Computed values

Zr7Pd3 (P63mc) was studied in r2SCAN meta-GGA, where its ε″ (interband, 3 eV) equals 13 and its ε″ (interband, 5 eV) equals 10. Within r2SCAN meta-GGA, LiBa3Os2O9 (P63/mmc) is found to have an ε″ (interband, 3 eV) of 3.3 and an ε″ (interband, 5 eV) of 2.1. Within r2SCAN meta-GGA, Pd$_{4}$IrMg$_{5}$ (P4/mmm) is found to have an ε″ (interband, 3 eV) of 7.8 and an ε″ (interband, 5 eV) of 4.6. Within r2SCAN meta-GGA, Pt$_{7}$ScY$_{2}$P$_{3}$ (I-4m2) is found to have an ε″ (interband, 0.5 eV) of 26, an ε″ (interband, 0.75 eV) of 19, an ε″ (interband, 1 eV) of 22, an ε″ (interband, 1.25 eV) of 28, an ε″ (interband, 1.5 eV) of 23 and an ε″ (interband, 2 eV) of 23. InZn$_{2}$Pd$_{2}$ (P4/mbm) was studied in r2SCAN meta-GGA, where its ε″ (interband, 3 eV) equals 9.8 and its ε″ (interband, 5 eV) equals 7.2. Sn$_{3}$IrLa$_{2}$ (Cm) was studied in r2SCAN meta-GGA, where its ε″ (interband, 0.5 eV) equals 44, its ε″ (interband, 0.75 eV) equals 43, its ε″ (interband, 1 eV) equals 33, its ε″ (interband, 1.25 eV) equals 31, its ε″ (interband, 1.5 eV) equals 25 and its ε″ (interband, 2 eV) equals 21. Within r2SCAN meta-GGA, Ag$_{2}$PdLa$_{3}$ (Cmmm) is found to have an ε″ (interband, 3 eV) of 8.2 and an ε″ (interband, 5 eV) of 6.7. arsenic monoselenide (Pmma) was studied in r2SCAN+rVV10, where its ε″ (interband, 3 eV) equals 4.5 and its ε″ (interband, 5 eV) equals 8.8. Ni2CuZn (P4/mmm) was studied in r2SCAN meta-GGA, where its ε″ (interband, 3 eV) equals 11 and its ε″ (interband, 5 eV) equals 6.0. Mo$_{3}$V$_{2}$Nb$_{4}$ (P-3m1) was studied in r2SCAN meta-GGA, where its ε″ (interband, 3 eV) equals 21 and its ε″ (interband, 5 eV) equals 18. Ca2YCu2Al7 (R-3m) was studied in r2SCAN meta-GGA, where its ε″ (interband, 0.5 eV) equals 88, its ε″ (interband, 0.75 eV) equals 44, its ε″ (interband, 1 eV) equals 31, its ε″ (interband, 1.25 eV) equals 31, its ε″ (interband, 1.5 eV) equals 27 and its ε″ (interband, 2 eV) equals 24. NiMnLaC$_{2}$ (I-4m2) was studied in r2SCAN meta-GGA, where its ε″ (interband, 0.5 eV) equals 52, its ε″ (interband, 0.75 eV) equals 24, its ε″ (interband, 1 eV) equals 25, its ε″ (interband, 1.25 eV) equals 26, its ε″ (interband, 1.5 eV) equals 22 and its ε″ (interband, 2 eV) equals 17. Within r2SCAN meta-GGA, Ni$_{4}$SrB (P6/mmm) is found to have an ε″ (interband, 3 eV) of 11 and an ε″ (interband, 5 eV) of 6.1. Within r2SCAN+rVV10, K4Ag3Br10 (I4/mmm) is found to have an ε″ (interband, 3 eV) of 0.12 and an ε″ (interband, 5 eV) of 1.2. Within r2SCAN meta-GGA, IrTi$_{3}$O (Cmcm) is found to have an ε″ (interband, 0.5 eV) of 62, an ε″ (interband, 0.75 eV) of 43, an ε″ (interband, 1 eV) of 38, an ε″ (interband, 1.25 eV) of 34, an ε″ (interband, 1.5 eV) of 30 and an ε″ (interband, 2 eV) of 21. Within r2SCAN meta-GGA, Au$_{3}$PdLa (P2$_{1}$/m) is found to have an ε″ (interband, 3 eV) of 12 and an ε″ (interband, 5 eV) of 8.2. MoWNb (P3m1) was studied in r2SCAN meta-GGA, where its ε″ (interband, 3 eV) equals 21 and its ε″ (interband, 5 eV) equals 25. CuAsSe$_{2}$ (Cm) was studied in r2SCAN+rVV10, where its ε″ (interband, 0.5 eV) equals 2.6, its ε″ (interband, 0.75 eV) equals 4.8, its ε″ (interband, 1 eV) equals 4.7, its ε″ (interband, 1.25 eV) equals 4.2, its ε″ (interband, 1.5 eV) equals 4.9 and its ε″ (interband, 2 eV) equals 8.3. Cr2B (Pnma) was studied in r2SCAN meta-GGA, where its ε″ (interband, 3 eV) equals 25 and its ε″ (interband, 5 eV) equals 11. Within r2SCAN meta-GGA, AuPd$_{7}$Te$_{2}$ (I4/mmm) is found to have an ε″ (interband, 0.5 eV) of 89, an ε″ (interband, 0.75 eV) of 38, an ε″ (interband, 1 eV) of 32, an ε″ (interband, 1.25 eV) of 25, an ε″ (interband, 1.5 eV) of 22 and an ε″ (interband, 2 eV) of 21. Within r2SCAN meta-GGA, ZnPdY (Pnma) is found to have an ε″ (interband, 0.5 eV) of 60, an ε″ (interband, 0.75 eV) of 54, an ε″ (interband, 1 eV) of 39, an ε″ (interband, 1.25 eV) of 34, an ε″ (interband, 1.5 eV) of 23 and an ε″ (interband, 2 eV) of 13. ZrNbW (Imma) was studied in r2SCAN meta-GGA, where its ε″ (interband, 0.5 eV) equals 83, its ε″ (interband, 0.75 eV) equals 58, its ε″ (interband, 1 eV) equals 38, its ε″ (interband, 1.25 eV) equals 35, its ε″ (interband, 1.5 eV) equals 29 and its ε″ (interband, 2 eV) equals 34. Within r2SCAN meta-GGA, Ca6AgIn (I4/mmm) is found to have an ε″ (interband, 0.5 eV) of 71, an ε″ (interband, 0.75 eV) of 36, an ε″ (interband, 1 eV) of 23, an ε″ (interband, 1.25 eV) of 19, an ε″ (interband, 1.5 eV) of 8.7 and an ε″ (interband, 2 eV) of 3.8. Al$_{7}$La (Fm-3m) was studied in r2SCAN meta-GGA, where its ε″ (interband, 0.5 eV) equals 192, its ε″ (interband, 0.75 eV) equals 74, its ε″ (interband, 1 eV) equals 54, its ε″ (interband, 1.25 eV) equals 45, its ε″ (interband, 1.5 eV) equals 33 and its ε″ (interband, 2 eV) equals 34.